DFT results

crystal & space group & system & method & remark & result \\
\hline
orthorhombic In1 O4 W1 & Cmmm & +1% (001) biaxial strain & PBEsol & - & lowest optical phonon at the zone centre (negative if imaginary) 99.91 cm⁻¹ \\
TaV2C3 & P4/nmm & - & PBEsol & - & lowest optical phonon at the zone centre (negative if imaginary) 108.7 cm⁻¹ \\
Zn4Si & I4/m & - & PBEsol & - & lowest optical phonon at the zone centre (negative if imaginary) 99.85 cm⁻¹ \\
orthorhombic Ba1 O1 Te1 Zn1 & Cmcm & - & PET-MAD-S 1.6+D3(BJ) (machine-learned potential) & - & lowest optical phonon at the zone centre (negative if imaginary) -34.55 cm⁻¹ \\
cubic C1 Ni3 Pd1 & Pm-3m & - & MACE-MPA-0 (machine-learned potential) & - & lowest optical phonon at the zone centre (negative if imaginary) 89.83 cm⁻¹ \\
hexagonal Ba1 C1 F1 O3 Rb1 & P-6m2 & - & r2SCAN & - & lowest optical phonon at the zone centre (negative if imaginary) 31.99 cm⁻¹; mean electronic relative permittivity 2.304; long-wavelength refractive index (mean over directions) 1.518; birefringence (extraordinary less ordinary index) -0.104 \\
cubic Al1 Mg1 Rh1 Ti1 & F-43m & using the MgTiRhGa cell parameters & PBEsol & - & lowest optical phonon at the zone centre (negative if imaginary) 186.9 cm⁻¹; mean electronic relative permittivity 23.37; long-wavelength refractive index (mean over directions) 4.835; birefringence (extraordinary less ordinary index) 0.000 \\
tetragonal Pt2 Ru1 Zn1 & I-4m2 & - & HSE06 & - & lowest optical phonon at the zone centre (negative if imaginary) 129.0 cm⁻¹ \\
orthorhombic O2 Sn1 & Pbca & +0.5% (001) biaxial strain & PBEsol & - & lowest optical phonon at the zone centre (negative if imaginary) 88.37 cm⁻¹ \\
tetragonal Cu5 Sb1 Te2 & I4/mmm & using the Ni$_{5}$SbTe$_{2}$ cell parameters & r2SCAN+rVV10 & - & lowest optical phonon at the zone centre (negative if imaginary) 60.00 cm⁻¹ \\
monoclinic C$_{8}$H$_{5}$NiS$_{5}$ & P2$_{1}$ & - & r2SCAN+D3(BJ) & - & lowest optical phonon at the zone centre (negative if imaginary) 23.09 cm⁻¹ \\
ZrAu2Ga & Fm-3m & - & PET-OMat-S (machine-learned potential) & - & lowest optical phonon at the zone centre (negative if imaginary) 85.34 cm⁻¹ \\
D019 MoRh$_{3}$ & - & - & PBEsol & - & lowest optical phonon at the zone centre (negative if imaginary) 117.5 cm⁻¹ \\
cubic Fe2 Mn1 Si1 & Fm-3m & - & PET-OMat-S (machine-learned potential) & - & lowest optical phonon at the zone centre (negative if imaginary) 268.4 cm⁻¹ \\
triclinic Hf1 O6 Ti1 W1 & P1 & - & MACE-MPA-0 (machine-learned potential) & - & lowest optical phonon at the zone centre (negative if imaginary) 14.68 cm⁻¹ \\
cubic Cr1 Cu1 Ta2 & Fm-3m & - & HSE06 & - & lowest optical phonon at the zone centre (negative if imaginary) 148.2 cm⁻¹ \\
rhombohedral ordered Sn$_{0.5}$Ge$_{0.125}$Si$_{0.375}$ & R3m & applied [1-100]–[0001] shear of +6.75% & r2SCAN & - & lowest optical phonon at the zone centre (negative if imaginary) 29.89 cm⁻¹ \\
tetragonal Ir1 Pt1 Rh2 & I-4m2 & - & PBEsol & - & lowest optical phonon at the zone centre (negative if imaginary) 149.3 cm⁻¹; resistivity from phonons at 300 K (in the basal plane) 6.759 μΩ cm; resistivity from phonons at 300 K (along c) 8.089 μΩ cm; electron-phonon coupling constant λ 0.386; electrons' mean free path at 300 K 6.728 nm \\
tetragonal Al1 Ba2 O4 & I4/mmm & - & SevenNet-l3i5 (machine-learned potential) & - & lowest optical phonon at the zone centre (negative if imaginary) 92.09 cm⁻¹ \\
CoNi7 & Fm-3m & - & HSE12 & doubtful & lowest optical phonon at the zone centre (negative if imaginary) 157.2 cm⁻¹ \\
cubic Al1 Ca1 Zn1 & F-43m & - & PET-MAD-S 1.6 (machine-learned potential) & - & lowest optical phonon at the zone centre (negative if imaginary) 108.8 cm⁻¹ \\
monoclinic Pb5 Se6 Sr1 & C2/m & under 1.5 GPa & PET-OMAD-S (machine-learned potential) & - & lowest optical phonon at the zone centre (negative if imaginary) 39.60 cm⁻¹ \\
Pb2InO3F & P4/nmm & - & HSE06 & - & lowest optical phonon at the zone centre (negative if imaginary) -133.3 cm⁻¹ \\
galena (PbS) & - & +2% (111) biaxial strain & WC & - & lowest optical phonon at the zone centre (negative if imaginary) 72.22 cm⁻¹ \\